Computed values

1. iron distannide in C2/m: r2SCAN density of states at the Fermi energy 0.52 per eV per atom
2. Ba$_6$Si$_2$I$_3$Br in C2/m: r2SCAN+rVV10 density of states at the Fermi energy 0.15 per eV per atom
3. TbCuAs2 in P4/nmm: r2SCAN density of states at the Fermi energy 0.21 per eV per atom
4. HfAgZn in P4/nmm: r2SCAN density of states at the Fermi energy 0.44 per eV per atom